Calculated properties

crystal	symmetry	theory	result
Ti3NbFe8	R3m	r2SCAN + SOC	m_orb(Nb) for M ∥ a -0.010 μB
FeCo2GaN	P4/mmm	r2SCAN + SOC	m_orb(N) for M ∥ c 0.004 μB; m_orb(Co) for M ∥ a 0.028 μB; m_orb(N) for M ∥ a 0.000 μB
Y2CoSe	Cmcm	r2SCAN + SOC	orbital magnetic moment of cobalt with spins along [1 0 0] 0.060 μB; m_orb(Co) for M ∥ c 0.058 μB
ScCrC2	P63/mmc	r2SCAN + SOC	orbital magnetic moment of chromium with spins along [110] -0.009 μB; m_orb(Cr) for M ∥ c -0.018 μB